Computed values

According to r2SCAN, KAu3Si2 (space group C2/m, no. 12) has a states at Fermi level with spin-orbit coupling of 0.09 per eV per atom. At the r2SCAN level, Ti4RhIr3 (space group I4/mmm, no. 139) shows a states at Fermi level with spin-orbit coupling of 0.97 per eV per atom and a cohesive energy with spin-orbit coupling of 6.28 eV/atom. At the r2SCAN level, AgAu2Zn (space group Cmmm, no. 65) shows a states at Fermi level with spin-orbit coupling of 0.27 per eV per atom. According to r2SCAN, Ta5Nb5Ir2 (space group C2/m) has a states at Fermi level with spin-orbit coupling of 0.50 per eV per atom and a cohesive energy with spin-orbit coupling of 7.13 eV/atom. At the r2SCAN level, Mg4Rh2AgAu (space group R-3m, no. 166) shows a states at Fermi level with spin-orbit coupling of 0.43 per eV per atom. According to r2SCAN, ScPt2Ga7 (space group I4/mmm, no. 139) has a states at Fermi level with spin-orbit coupling of 0.24 per eV per atom. At the r2SCAN level, Hf6Zr3N (space group Cmc21, no. 36) shows a states at Fermi level with spin-orbit coupling of 0.64 per eV per atom and a cohesive energy with spin-orbit coupling of 6.19 eV/atom. According to r2SCAN+rVV10, CuTiSn2S5 (space group Cmc21, no. 36) has a states at Fermi level with spin-orbit coupling of 0.15 per eV per atom. At the r2SCAN level, D024 ZrPt3 (space group P63/mmc, no. 194) shows a states at Fermi level with spin-orbit coupling of 0.11 per eV per atom and a cohesive energy with spin-orbit coupling of 6.34 eV/atom. According to r2SCAN, HfNiSi2 (space group Immm, no. 71) has a states at Fermi level with spin-orbit coupling of 0.46 per eV per atom and a cohesive energy with spin-orbit coupling of 5.65 eV/atom. At the r2SCAN+rVV10 level, Y3HfSb5 (space group P63/mcm, no. 193) shows a states at Fermi level with spin-orbit coupling of 0.36 per eV per atom. At the r2SCAN+rVV10 level, La6Bi3TeSe2 (space group C2/m, no. 12) shows a states at Fermi level with spin-orbit coupling of 0.45 per eV per atom.